Calculated properties

| compound | symmetry | functional | minimum optical phonon frequency ω_min at the Γ point (imaginary modes negative) [cm-1] |
|---|---|---|---|
| Al2AsSb | P-4m2 | GGA-PBEsol | 73.25 |